* Pd12MoMg3 (P4/mmm, #123): r²SCAN shear modulus 58.3 GPa, Young's modulus 156 GPa, Poisson ratio 0.34, density 9.94 g/cm³, hydrostatic bulk modulus 157 GPa, universal anisotropy index 1.1
* Immm Ti3B4(001) on Fm-3m Na2S(110): r2SCAN+rVV10 (remark: this method failed a lab check: work of separation) work of separation 1.03 J/m²
* Ca2HfO4 (Pbam): r²SCAN energy of formation -3.53 eV per atom
* Zn3Zr4Nb (P4/mmm, #123): PBEsol resistivity at 300 K 53.2 μΩ cm
* ordered Cd0.25Zn0.75S (P-43m, #215), S-on-Cd antisite (S_{Cd}), at the defect's most favorable μ limit: r2SCAN with HSE06 band edges formation energy with Fermi level in mid gap 2.27 eV
* Sn2GaAg (P4/mmm, #123): r²SCAN states at the Fermi level per eV per atom of its element (Ag 4d) 0.054, states at the Fermi level per eV per atom of its element (Ga 4s) 0.089, states at the Fermi level per eV per atom of its element (Ga 4p) 0.27, states at the Fermi level per eV per atom of its element (Sn 5s) 0.11, states at the Fermi level per eV per atom of its element (Sn 5p) 0.34
* CaBaF (P4/nmm, #129): HSE06 calculated band gap 0.00 eV
* Rh3InAl2 (P4/mmm): r²SCAN states at the Fermi level per eV per atom of its element (Rh 4d) 0.36, states at the Fermi level per eV per atom of its element (In 5s) 0.013, states at the Fermi level per eV per atom of its element (In 5p) 0.19, states at the Fermi level per eV per atom of its element (Al 3p) 0.13
* Sc4GeTe3 (Pm-3m, #221): MACE-MPA-0 (machine-learned potential) longitudinal speed of sound in a polycrystal 4.560 km/s, transverse speed of sound in a polycrystal 2.651 km/s, elastic Debye temperature 301.8 K
* Mg2SnSiN4 (I-42m): r²SCAN thermal pressure at 300 K (a) 1.9 MPa/K, thermal pressure at 300 K (b) 1.9 MPa/K, thermal pressure at 300 K (c) 2.0 MPa/K
* AgYTe2 (C2/m, #12): r²SCAN volume 28.9 Å³ per atom
* MnK6Se4 (P63mc, #186): r2SCAN+rVV10 energy above hull 0.0 meV/atom, cohesive energy 3.11 eV/atom, density 2.84 g/cm³
* SnCu2Tl2Te4 (Ibam, #72), (123)-oriented surface: r2SCAN+rVV10 work function 4.56 eV
* InB2N2P (I-4m2): mBJ calculated smallest direct gap 0.958 eV
* C4H8AgNO2S (P212121, #19): r2SCAN+rVV10 bulk modulus 22 GPa
* alpha-Al2O3 (R-3c, #167): PET-OMAD, Reuss's bound at 300 K, on a structure that the potential relaxed and DFT didn't bulk modulus 226 GPa [measured: bulk modulus 257 GPa (corundum)]